crystal & space group & method & result \\
\hline
simple cubic elemental silicon & - & DFT-r2SCAN & unit cell volume 16.17 Å³; number of atoms in the cell 1; volume per atom 16.17 Å³ \\
dipalladium silicide & P6₃/mmc & rSCAN & unit cell volume (6 atoms) 84.88 Å³ \\
MgTi₂C (magnesium titanium carbide) & R3̄m & DFT-r2SCAN & unit cell volume (hexagonal axes) 184.2 Å³; number of formula units Z 3; volume per atom 15.35 Å³ \\
CdZn2SSe2 & I-4m2 & DFT-HSE06 & unit cell volume (12 atoms) 285.8 Å³ \\
Cu3GaTe4 & I-42m & r2SCAN+rVV10 & unit cell volume 410.1 Å³; number of formula units Z 2; volume per atom 25.63 Å³ \\
trimagnesium diantimonide & P3̄m1 & PET-OMat-S (machine-learned potential) & unit cell volume (Z = 1) 132.7 Å³ \\
intermetallic FePtPd₆Ni₈ & Cmmm & DFT-PBEsol & unit cell volume 398.3 Å³; number of atoms in the cell 32; volume per atom 12.45 Å³ \\
Y4SbP3 & Pm-3m & PET-OMAD-S (machine-learned potential) & unit cell volume 190.3 Å³; number of formula units Z 1; volume per atom 23.79 Å³ \\
BeZnSeTe & R3m & DFT-PBEsol & unit cell volume (hexagonal axes) 265.7 Å³; number of formula units Z 3 \\
In₅P₂As₂Sb & R3m & DFT-PBEsol & unit cell volume (hexagonal axes) 848.6 Å³; number of formula units Z 3 \\
Cs2Pb2Br3Cl3 & Fmmm & DFT-PBEsol & unit cell volume (40 atoms) 1511 Å³; volume per atom 37.78 Å³ \\
Rb₂LiMnH₆ (rubidium lithium manganese hydride) & P3̄m1 & r2SCAN+rVV10 & unit cell volume 142.7 Å³; number of atoms in the cell 10 \\
Hg6S2SeTe3 & P3m1 & SevenNet-l3i5 (machine-learned potential) & unit cell volume 392.2 Å³; number of atoms in the cell 12 \\
intermetallic TaVPt₄ & Pmmm & DFT-r2SCAN & unit cell volume 91.26 Å³; number of formula units Z 1 \\
intermetallic RuAg₂Zn₅ & I4/mmm & DFT-r2SCAN & unit cell volume 232.0 Å³; number of atoms in the cell 16 \\
MgTi₁₄O₂₅ (magnesium titanium oxide) & C2/c & r2SCAN+U & unit cell volume 1880 Å³; number of atoms in the cell 160 \\
In5GaP4Sb2 & C222 & MACE-MPA-0+D3(BJ) (machine-learned potential) & unit cell volume 661.6 Å³; number of formula units Z 2 \\
HfZrFe₂Ru₂Si₂ & P4̄m2 & DFT-r2SCAN & unit cell volume 110.0 Å³; number of atoms in the cell 8 \\
RbSn₂As₃O₁₂ & R3̄ & MACE-MPA-0 (machine-learned potential) & unit cell volume (hexagonal axes) 1670 Å³; number of atoms in the cell 108; volume per atom 15.46 Å³ \\
Ga4P3As & Amm2 & PBE+D3 & unit cell volume 337.7 Å³; number of formula units Z 2; volume per atom 21.10 Å³ \\
NiMoO(PO₄)₂ & Pnma & r2SCAN+U & unit cell volume 677.6 Å³; number of formula units Z 4 \\
intermetallic Ta₄ZnPd₅ & Cmmm & DFT-PBEsol & unit cell volume (20 atoms) 310.4 Å³; volume per atom 15.52 Å³ \\
C15 NbCo₂ & Fd3̄m & AM05 & unit cell volume (24 atoms) 292.6 Å³ \\
Sr2Au3Ge & R-3m & DFT-HSE06 & unit cell volume (hexagonal axes, 18 atoms) 413.2 Å³ \\